RhRuNi (space group C2/m, No. 12) by DFT-r2SCAN → energy above the hull (EAH) 64 meV per atom, E_coh 5.40 eV/atom, DOS at E_F 1.10 per eV per atom, band-structure Sommerfeld coefficient γ_band 7.74 mJ/(mol K²), crystallographic density D_x 11.52 g cm⁻³
Sc4ZrAl (space group Cmmm) by DFT-r2SCAN → energy above the hull (EAH) 67 meV per atom, E_coh 4.37 eV/atom, DOS at E_F 1.06 per eV per atom, band-structure Sommerfeld coefficient γ_band 15.00 mJ/(mol K²), crystallographic density D_x 3.66 g cm⁻³
Sc₃Y (space group P6₃/mmc, No. 194) by DFT-r2SCAN → energy above the hull (EAH) 23 meV per atom, E_coh 4.03 eV/atom, DOS at E_F 0.84 per eV per atom, band-structure Sommerfeld coefficient γ_band 7.92 mJ/(mol K²), crystallographic density D_x 3.43 g cm⁻³
Zn₂AgPd₂ (space group P4/mbm, No. 127) by DFT-r2SCAN → energy above the hull (EAH) 91 meV per atom, E_coh 3.19 eV/atom, DOS at E_F 0.26 per eV per atom, band-structure Sommerfeld coefficient γ_band 3.10 mJ/(mol K²), crystallographic density D_x 9.95 g cm⁻³
NbCoNiAl (space group F-43m), -1% uniaxial strain along [111] by PBEsol+DMFT → Sommerfeld coefficient γ 18.104 mJ/(mol K²)
Co₅CaP₃ (space group Cmcm, No. 63) by DFT-r2SCAN → energy above the hull (EAH) 31 meV per atom, E_coh 4.60 eV/atom, DOS at E_F 0.34 per eV per atom, band-structure Sommerfeld coefficient γ_band 7.20 mJ/(mol K²), crystallographic density D_x 6.23 g cm⁻³
BiSc₄S₂ (space group Cmcm, No. 63) by DFT-r2SCAN → energy above the hull (EAH) 9 meV per atom, E_coh 4.96 eV/atom, DOS at E_F 0.38 per eV per atom, band-structure Sommerfeld coefficient γ_band 6.23 mJ/(mol K²), crystallographic density D_x 5.15 g cm⁻³, DFT+SOC formation energy -1.477 eV/atom
InZnRh₂Sr₂ (space group Ibam, No. 72) by DFT-r2SCAN → energy above the hull (EAH) 89 meV per atom, E_coh 3.45 eV/atom, DOS at E_F 0.39 per eV per atom, band-structure Sommerfeld coefficient γ_band 5.46 mJ/(mol K²), crystallographic density D_x 6.53 g cm⁻³